the Sn-Ga compound SnGa (Aem2) was studied in DFT-PBE, where its volume of the conventional unit cell (Z = 8) equals 426.3 Å³ and its volume per atom equals 26.64 Å³.
Within DFT-PBEsol, the Sc-Zr-Mg compound ScZr₄Mg (Cmmm) is found to have a volume of the conventional unit cell of 267.5 Å³, a number of formula units Z of 2 and a volume per atom of 22.29 Å³.
Hf2CoIn (C2/m) was studied in DFT-r2SCAN, where its volume of the conventional unit cell equals 308.3 Å³, its number of formula units Z equals 4 and its volume per atom equals 19.27 Å³.
Mo9Ge (P4/mmm) was studied in DFT-r2SCAN, where its volume of the conventional unit cell (Z = 1) equals 154.7 Å³.
Within DFT-PBEsol, Li₄NbO₄ (lithium niobium oxide) (I4/m) is found to have a volume of the conventional unit cell (18 atoms) of 189.7 Å³.
Cd₃Hg₂SSe₄ (R3m) was studied in LDA+U, where its volume of the conventional unit cell (hexagonal axes) equals 809.7 Å³ and its number of formula units Z equals 3.
TaZr₂CN₂ (I4mm) was studied in r²SCAN+SOC, where its volume of the conventional unit cell (12 atoms) equals 142.1 Å³.
C₂H₇ClN₄O₄Te (P1̄) was studied in r²SCAN+D3(BJ), where its volume of the conventional unit cell equals 434.7 Å³ and its number of formula units Z equals 2.
Within DFT-PBE, calcium gallate (CaGa₂O₄) (Pna2₁) is found to have a volume of the conventional unit cell (Z = 8) of 759.4 Å³.
the Na-Sn compound Na₅Sn₂ (R3̄m) was studied in SevenNet-0 (machine-learned potential), where its volume of the conventional unit cell (hexagonal axes) equals 583.5 Å³, its number of atoms in the cell equals 21 and its volume per atom equals 27.78 Å³.
Hf₃SnO₈ (hafnium tin oxide) (P4̄m2) was studied in revPBE, where its volume of the conventional unit cell (Z = 1) equals 141.2 Å³.
Within DFT-HSE06, CsCa₂TaO₅ (cesium calcium tantalum oxide) (Immm) is found to have a volume of the conventional unit cell of 270.9 Å³ and a number of formula units Z of 2.
Sc₂WO₆ (scandium tungsten oxide) (P4₂/mnm) was studied in DFT-HSE06, where its volume of the conventional unit cell (Z = 2) equals 210.1 Å³.
GaTe (R-3m) was studied in r²SCAN+D3(BJ), where its volume of the conventional unit cell (hexagonal axes, 12 atoms) equals 364.7 Å³ and its volume per atom equals 30.39 Å³.
Ba₂Ca₂As₂O (I4/mmm) was studied in DFT-r2SCAN, where its volume of the conventional unit cell equals 377.3 Å³, its number of formula units Z equals 2 and its volume per atom equals 26.95 Å³.
In₄GaTe₃Se₂ (R3̄m) was studied in PET-OMat-S (machine-learned potential), where its volume of the conventional unit cell (hexagonal axes) equals 844.4 Å³ and its number of formula units Z equals 3.
LaGaGe₂ (lanthanum gallium germanide) (P3̄m1) was studied in DFT-r2SCAN, where its volume of the conventional unit cell equals 185.8 Å³ and its number of atoms in the cell equals 8.
Re₂OsC (rhenium osmium carbide) (P3̄m1) was studied in DFT-r2SCAN, where its volume of the conventional unit cell (8 atoms) equals 97.84 Å³.
Ti6IrCu (Pm-3) was studied in DFT-r2SCAN, where its volume of the conventional unit cell equals 124.6 Å³ and its number of formula units Z equals 1.
Within DFT-PBEsol, GaTaC₂ (gallium tantalum carbide) (P6₃mc) is found to have a volume of the conventional unit cell of 105.3 Å³ and a number of atoms in the cell of 8.
MoVF₆Cl₂ (Fm3̄m) was studied in PET-OMat-S (machine-learned potential) (remark: not the ground state), where its volume of the conventional unit cell equals 568.0 Å³, its number of formula units Z equals 4 and its volume per atom equals 14.20 Å³.
InGa₂Al₃P₆ (indium gallium aluminum phosphide) (C2) was studied in PET-OMAD-S (machine-learned potential), where its volume of the conventional unit cell (Z = 2) equals 505.8 Å³ and its volume per atom equals 21.07 Å³.
Within DFT-PBEsol, barium hexafluorostannate (BaSnF₆) (Fm3̄m) is found to have a volume of the conventional unit cell (Z = 4) of 748.4 Å³.
Sc2PbSe4 (Pnma) was studied in DFT-PBE, where its volume of the conventional unit cell equals 702.7 Å³ and its number of formula units Z equals 4.